## Ca3Fe2Si3O12 (Ia-3d)
DFT-LDA results
remark: in its own antiferromagnetic order
total spin moment: 0.00 μB per formula unit

## Heusler GaMnCo2 (Fm-3m)
HSE results
total magnetic moment: 7.55 μB per formula unit

## barium cobalt nitride BaCoN (P4/mmm)
r2SCAN+rVV10 results
total magnetic moment: 0.00 μB/formula unit

## GaAl2Bi2 (I-4)
r²SCAN results
magnetic moment: 0.00 μB per formula unit

## CrB2O3F2 (Cm)
r2SCAN+rVV10 results
net magnetic moment: 0.00 μB per formula unit

## Mn5Fe2S8 (Pm)
r²SCAN results
total magnetic moment: 15.0 μB/formula unit

## β-tricalcium dinitride
r²SCAN results
total magnetic moment: 0.00 μB per formula unit

## α-AgGaO2 (R-3m)
r²SCAN results
net magnetic moment: 0.00 μB/formula unit

## Tl4SeI2 (Cmce)
r2SCAN+rVV10 results
total magnetic moment per formula unit: 0.00 μB

## cerium bismuth thorium oxide Ce8BiTh3O24 (P2/m)
r²SCAN results
total spin moment per formula unit: 0.00 μB

## Cr4SeS5 (C2)
HSE results
total magnetic moment: 12.0 μB per formula unit

## C20H14MnS10 (P-1)
TASK results
remark: another spin order may be lower
total magnetic moment: 5.00 μB per formula unit

## BaAl2Sn2 intermetallic (Pnma)
r²SCAN results
magnetic moment: 0.00 μB/formula unit

## yttrium ruthenium phosphide YRu2P2 (I4/mmm)
GGA-PBEsol results
total spin moment per formula unit: 0.00 μB

## bismuth copper fluoride BiCuF8 (P-1)
HSE06+D3 results
remark: the magnetic order is undecided
net moment m per formula unit: 1.0 Bohr magnetons

## ScHfC2 (P4/nmm)
r²SCAN results
magnetic moment per formula unit: 0.00 μB

## CeAu2Sn2 (I4/mmm)
DFT-LDA results
remark: doubtful; another spin order may be lower
total magnetic moment: 0.93 μB per formula unit

## magnesium gallium oxide Mg3Ga2O4 (P1)
r²SCAN results
net magnetic moment: 0.00 μB per formula unit

## promethium selenide PmSe (P63/mmc)
r2SCAN+rVV10 results
remark: 4f moments left out
total spin moment: 0.00 μB/formula unit

## CsCuF3 (P4/mbm)
r²SCAN results
remark: doubtful; other calculations of this phase find no net moment
magnetic moment per formula unit: 1.0 μB

## CePbTeO6 (Pna21)
GGA-PBEsol results
total magnetic moment: 0.00 μB/formula unit

## ZrIr2Si2 (P4/nmm)
r²SCAN results
magnetic moment per formula unit: 0.00 μB

## gadolinium cobalt sulfide GdCo2S (P4mm)
r²SCAN results
total magnetic moment: 4.41 μB per formula unit

## Mn4S3Te (Cm)
GGA-PBEsol results
remark: not the ground state
total magnetic moment: 19.18 μB/formula unit